crystal; symmetry; method; result
Pd₅Sb₂; C2/m; r2SCAN; "electrons per atom (filled shells, Pd 4d) 9.4; band centre from the Fermi level (filled shells, Pd 4d) -3.07 eV; electrons per atom (filled shells, Sb 5s) 1.6; band centre from the Fermi level (filled shells, Sb 5s) -10.29 eV; electrons per atom (filled shells, Sb 5p) 3.2; band centre from the Fermi level (filled shells, Sb 5p) -4.49 eV"
Ni₅Pt₂Sb; Fmmm; r2SCAN; "electrons per atom (filled shells, Ni 3d) 8.9; band centre from the Fermi level (filled shells, Ni 3d) -1.94 eV; electrons per atom (filled shells, Pt 5d) 9.0; band centre from the Fermi level (filled shells, Pt 5d) -3.76 eV; electrons per atom (filled shells, Sb 5s) 1.6; band centre from the Fermi level (filled shells, Sb 5s) -11.13 eV"
Pb₂(HF₂)(PF₆)F₂; P1̄; r²SCAN+rVV10; "electrons per atom (filled shells, H 1s) 0.3; band centre from the valence band top (filled shells, H 1s) -6.46 eV; electrons per atom (filled shells, F 2p) 5.6; band centre from the valence band top (filled shells, F 2p) -3.22 eV"
Ag2Pb2US6; C2/m; r²SCAN+rVV10; "electrons per atom (filled shells, Ag 4d) 9.8; band centre from the valence band top (filled shells, Ag 4d) -3.58 eV; electrons per atom (filled shells, Pb 6s) 1.9; band centre from the valence band top (filled shells, Pb 6s) -6.78 eV; electrons per atom (filled shells, Pb 6p) 1.5; electrons per atom (filled shells, U 6d) 2.9"
Cs₂Ce₂PuS₆; C2/m; r²SCAN+rVV10; "electrons per atom (filled shells, Cs 5p) 6.0; band centre from the Fermi level (filled shells, Cs 5p) -8.85 eV; electrons per atom (filled shells, Ce 5d) 1.9; electrons per atom (filled shells, Ce 4f) 1.1; band centre from the Fermi level (filled shells, Ce 4f) -0.78 eV; electrons per atom (filled shells, Pu 6d) 2.0"
Rb₂BaHg₂Se₄; C2/m; r²SCAN+rVV10; "electrons per atom (filled shells, Rb 4p) 6.0; band centre from the valence band top (filled shells, Rb 4p) -10.68 eV; electrons per atom (filled shells, Ba 5p) 6.0; band centre from the valence band top (filled shells, Ba 5p) -12.17 eV; electrons per atom (filled shells, Hg 5d) 10; band centre from the valence band top (filled shells, Hg 5d) -6.49 eV"
VS; P6₃/mmc; r2SCAN; "electrons per atom (filled shells, V 3d) 3.8; band centre from the valence band top (filled shells, V 3d) -1.59 eV; electrons per atom (filled shells, S 3p) 4.8; band centre from the valence band top (filled shells, S 3p) -4.56 eV"
Ca2PtO4; Pbca; r2SCAN; "electrons per atom (filled shells, Pt 5d) 7.6; band centre from the valence band top (filled shells, Pt 5d) -3.83 eV; electrons per atom (filled shells, O 2p) 5.1; band centre from the valence band top (filled shells, O 2p) -2.87 eV"
UTc₂Cu; P4/mmm; r2SCAN; "electrons per atom (filled shells, U 6d) 3.4; band centre from the Fermi level (filled shells, U 6d) -3.11 eV; electrons per atom (filled shells, U 5f) 2.9; band centre from the Fermi level (filled shells, U 5f) -1.36 eV; electrons per atom (filled shells, Tc 4d) 6.0; band centre from the Fermi level (filled shells, Tc 4d) -2.31 eV"
Zr₂RuGe₂; C2/m; r2SCAN; "electrons per atom (filled shells, Ge 4p) 2.9; band centre from the Fermi level (filled shells, Ge 4p) -3.54 eV"
La₃SbAsO; P2₁/m; r²SCAN+rVV10; "electrons per atom (filled shells, La 5d) 1.8; band centre from the Fermi level (filled shells, La 5d) -2.98 eV; electrons per atom (filled shells, La 4f) 0.2; band centre from the Fermi level (filled shells, La 4f) -2.81 eV; electrons per atom (filled shells, Sb 5s) 1.5; band centre from the Fermi level (filled shells, Sb 5s) -9.09 eV"
MgRuRhGe; F4̄3m; r2SCAN; "electrons per atom (filled shells, Ge 4p) 2.9; band centre from the Fermi level (filled shells, Ge 4p) -4.27 eV"
TlAg₂TeBr₈; P2/m; r²SCAN+rVV10; "electrons per atom (filled shells, Tl 6s) 1.7; band centre from the Fermi level (filled shells, Tl 6s) -4.65 eV; electrons per atom (filled shells, Tl 6p) 1.1; electrons per atom (filled shells, Ag 4d) 9.9; band centre from the Fermi level (filled shells, Ag 4d) -2.97 eV; electrons per atom (filled shells, Te 5s) 2.0"
Tm₂NiSn₆; Cmmm; r2SCAN; "electrons per atom (filled shells, Tm 5d) 2.3; band centre from the Fermi level (filled shells, Tm 5d) -2.39 eV; electrons per atom (filled shells, Ni 3d) 8.9; band centre from the Fermi level (filled shells, Ni 3d) -2.13 eV; electrons per atom (filled shells, Sn 5s) 1.4; band centre from the Fermi level (filled shells, Sn 5s) -7.46 eV"
Fe₂Pd₂Au; C2/m; r2SCAN; "electrons per atom (filled shells, Fe 3d) 6.5; band centre from the Fermi level (filled shells, Fe 3d) -3.48 eV; electrons per atom (filled shells, Pd 4d) 9.4; band centre from the Fermi level (filled shells, Pd 4d) -3.23 eV; electrons per atom (filled shells, Au 5d) 9.7; band centre from the Fermi level (filled shells, Au 5d) -5.02 eV"
PdZr₂S₄; Cm; r2SCAN; "electrons per atom (filled shells, Pd 4d) 9.1; band centre from the valence band top (filled shells, Pd 4d) -2.63 eV; electrons per atom (filled shells, Zr 4d) 2.7; electrons per atom (filled shells, S 3p) 4.6; band centre from the valence band top (filled shells, S 3p) -3.66 eV"